Computed values

r2SCAN gives a random alloy of Al0.875Mo0.125N (P63mc) an average magnitude of the local Mo spin moment (atomic spheres) of 0.31 μB.
r2SCAN predicts that a random mixed crystal of CoGa$_{1-x}$Zr$_x$ (x = 0.767) (#221) has an average magnitude of the local Co spin moment (atomic spheres) of 1.27 μB and an average magnitude of the local Zr spin moment (atomic spheres) of 0.23 μB.
r2SCAN predicts that a random mixed crystal of SrZr$_x$Ru$_{1-x}$O$_3$ (x = 0.25) (#62) has an average magnitude of the local Ru spin moment (atomic spheres) of 1.12 μB and an average magnitude of the local O spin moment (atomic spheres) of 0.12 μB.
r2SCAN+U gives a random alloy of BiFe0.25Al0.75O3 (R3c) an average magnitude of the local Fe spin moment (atomic spheres) of 3.92 μB.
r2SCAN+U gives a random mixed crystal of SrV$_x$Nb$_{1-x}$O$_3$ (x = 0.5) (#221) an average magnitude of the local V spin moment (atomic spheres) of 1.45 μB.